Computed values

Co2 Fe1 Mn1 Ni4 [Pmm2]; DFT-PBEsol; unit cell volume (8 atoms): 84.86 Å³
As2 Br2 Mo1 W1 [P3m1]; r²SCAN+D3(BJ); unit cell volume: 122.6 Å³; number of formula units Z: 1
TiAsSe [P4/nmm]; r²SCAN+rVV10; unit cell volume: 105.3 Å³; number of atoms in the cell: 6
Suzuki-type Na6MnCl8; MACE-MPA-0 (machine-learned potential); unit cell volume: 1464 Å³; number of formula units Z: 4
Hg1 Mg1 S2 [Pmmn]; PET-OMAD-S (machine-learned potential); unit cell volume: 152.0 Å³; number of atoms in the cell: 8
Br5 Cl1 Ga1 Lu1 Rb2 [P1]; PET-OMAD-S (machine-learned potential); unit cell volume: 333.5 Å³; number of formula units Z: 1; volume per atom: 33.35 Å³
Cd1 La1 Sb1 Sn1 [P4/nmm]; DFT-r2SCAN; unit cell volume: 222.9 Å³; number of atoms in the cell: 8; volume per atom: 27.86 Å³
Bi7 Ge8 Te20 Zn1 [P3m1]; r²SCAN+D4; unit cell volume (36 atoms): 1118 Å³
BiCoO3 (bismuth cobaltite) [Pnma]; r²SCAN+U; unit cell volume: 235.8 Å³; number of atoms in the cell: 20
GeSi11 [P-4m2]; DFT-r2SCAN; unit cell volume: 243.9 Å³; number of atoms in the cell: 12; volume per atom: 20.32 Å³
Cu2 Te3 [Pmma]; DFT-r2SCAN; unit cell volume (10 atoms): 250.7 Å³
Al1 Mo2 N1 [P-6m2]; PET-MAD-S 1.6 (machine-learned potential); unit cell volume: 50.36 Å³; number of formula units Z: 1
Fe3 O9 Sc1 Sr2 [P-3m1]; CHGNet 0.3.0 (machine-learned potential); unit cell volume: 175.5 Å³; number of formula units Z: 1
Rh4 Ru1 Ti5 [P4/mmm]; DFT-PBEsol; unit cell volume: 143.9 Å³; number of formula units Z: 1; volume per atom: 14.39 Å³
Ga1 Nb2 [I4/mmm]; MS0; unit cell volume (Z = 2): 101.7 Å³; volume per atom: 16.95 Å³
Li2CaSiO4 (lithium calcium silicate) [I-42m]; DFT-HSE06; unit cell volume (16 atoms): 164.3 Å³; volume per atom: 10.27 Å³
C11H14Cl2F4N2OOs [P-1]; r²SCAN+rVV10; unit cell volume (70 atoms): 701.4 Å³
I1 In4 Ir1 [P4/nbm]; DFT-r2SCAN; unit cell volume: 356.5 Å³; number of formula units Z: 2
Ca2 Pd1 Zn16 [R3m]; DFT-r2SCAN; unit cell volume (hexagonal axes): 898.9 Å³; number of atoms in the cell: 57
double perovskite Cs2TlAgCl6; DFT-r2SCAN; unit cell volume: 1193 Å³; number of formula units Z: 4
Ba2CoGa [R3m]; DFT (LDA); unit cell volume (hexagonal axes): 375.8 Å³; number of atoms in the cell: 12; volume per atom: 31.32 Å³
FeNiSi2 [P21]; PET-OMat-S (machine-learned potential); unit cell volume (8 atoms): 88.32 Å³
AcCmN2 [R-3m]; DFT-r2SCAN; unit cell volume (hexagonal axes, 12 atoms): 221.4 Å³
Cl1 H2 P1 [Pnma]; r²SCAN+D4; unit cell volume: 278.1 Å³; number of atoms in the cell: 16; volume per atom: 17.38 Å³